Computed values

compound; symmetry; functional; density [g/cm³]; cohesive energy [eV/atom]
PbGeTeO6; P312, #149; r²SCAN; 6.77; 4.33